1. Na2BaMn(PO4)2 [P-3m1]: r²SCAN+U hole mass (in the ab plane) 4.0 m_e
2. MnSn2Te3 [Pnma]: r²SCAN+rVV10 hole mass (along b) 0.23 m_e, hole mass (along a) 0.25 m_e, hole mass (along c) 2.8 m_e